Br4 Cs4 Fr1 H1 [I4/m] by DFT-PBEsol -> unit-cell volume 890.0 Å³, number of formula units Z 2, volume per atom 44.50 Å³
Cu1 Ge2 [C2/m] by DFT (r2SCAN) -> conventional cell volume (12 atoms) 198.5 Å³
C1 Ge1 Ta1 V1 [P6$_3$mc] by DFT (r2SCAN) -> cell volume V 103.9 Å³, number of formula units Z 2
ordered Mg$_{0.5}$Cd$_{0.5}$S [I$\bar{4}$2d] by hybrid DFT (HSE06) -> unit cell volume (16 atoms) 384.2 Å³
C1 Ga2 S1 [P$\bar{4}$m2] by DFT-PBEsol (remark: doubtful: two programs disagree under PBEsol) -> unit cell volume (4 atoms) 62.53 Å³
letovicite (N$_3$H$_{13}$S$_2$O$_8$) by r2SCAN+rVV10 -> volume of the unit cell 855.9 Å³, number of formula units Z 4
Cu2 Mg1 O4 Si1 [C2/m] by BEEF-vdW -> volume of the unit cell (16 atoms) 170.0 Å³, volume per atom 10.62 Å³
Ge1 Mg8 Sb1 [Pmmm] by vdW-DF-cx -> unit cell volume (10 atoms) 239.3 Å³
InGa5B2P8 [R3m] by HISS+SOC -> unit cell volume (hexagonal axes, 48 atoms) 885.1 Å³
MgAgSb (magnesium silver antimonide) [F$\bar{4}$3m] by DFT-PBE -> conventional cell volume (Z = 4) 301.9 Å³
Rb2SiH6 [Fm-3m] by DFT (r2SCAN) -> volume of the unit cell 533.9 Å³, number of atoms in the cell 36
C5 Nb2 V2 W1 [R$\bar{3}$m] by DFT-PBEsol -> unit cell volume (hexagonal axes) 299.2 Å³, number of atoms in the cell 30, volume per atom 9.974 Å³
rock-salt GeC [Fm-3m] by MS-PBEl -> conventional cell volume 83.24 Å³, number of formula units Z 4, volume per atom 10.41 Å³
Pb1 Si1 [P6$_3$/mmc] by SevenNet-l3i5 (machine-learned potential) -> unit cell volume (4 atoms) 108.6 Å³
Ag1 N1 Ni1 Sr2 [P4/mmm] by DFT (r2SCAN) -> unit cell volume (5 atoms) 105.5 Å³
C1 Hf1 N3 Na1 [Cmme] by DFT (r2SCAN) -> conventional cell volume (24 atoms) 399.1 Å³, volume per atom 16.63 Å³
rock-salt zinc telluride by DFT-PBEsol -> unit cell volume (Z = 4) 181.3 Å³, volume per atom 22.66 Å³
B6 Mn2 Re1 [Cmcm] by DFT-PBE -> unit-cell volume 297.0 Å³, number of formula units Z 4
LiAsO$_3$ (lithium metaarsenate) [R$\bar{3}$c] by DFT-PBEsol -> cell volume V (hexagonal axes) 330.1 Å³, number of atoms in the cell 30
BaAgZn2 [R-3m] by DFT (r2SCAN) -> unit cell volume (hexagonal axes, 12 atoms) 307.9 Å³, volume per atom 25.66 Å³
Cu2O [Pn-3m] by DFT-PBEsol -> volume of the unit cell 76.70 Å³, number of atoms in the cell 6, volume per atom 12.78 Å³
In5 Nb2 S4 [P$\bar{3}$m1] by DFT (r2SCAN) -> unit cell volume 250.4 Å³, number of atoms in the cell 11
Hf2 La1 O7 Sc1 [C2] by MACE-MPA-0+D3(BJ) (machine-learned potential) -> unit cell volume 342.1 Å³, number of formula units Z 2, volume per atom 15.55 Å³
Fe1 Ni5 [P4/mmm] by EAM (force field) -> unit-cell volume (Z = 1) 64.13 Å³
InAl2P3 [Cm] by DFT-PBEsol -> cell volume 526.8 Å³, number of atoms in the cell 24
Ba4 Cu1 Mg3 [P4/mmm] by PET-OMAD-S (machine-learned potential) -> unit cell volume (8 atoms) 287.2 Å³
Nb2RuZn [P4/mmm] by DFT-PBEsol -> cell volume (4 atoms) 62.54 Å³
Cu3Si [Pmm2] by DFT (r2SCAN) -> volume of the unit cell 46.87 Å³, number of formula units Z 1
Ag1 Ge2 In2 [I4$_1$/amd] by PET-OMAD-S (machine-learned potential) -> cell volume V 449.8 Å³, number of formula units Z 4, volume per atom 22.49 Å³
Hf4AlC2Te [P-6m2] by DFT (r2SCAN) -> unit-cell volume (8 atoms) 136.4 Å³
B2 TaRu [Pm$\bar{3}$m] by DFT-PBEsol -> volume of the conventional unit cell 31.00 Å³, number of atoms in the cell 2
Ga4 Nb1 Zr1 [F$\bar{4}$3m] by SCAN+rVV10 -> unit cell volume (Z = 4) 380.6 Å³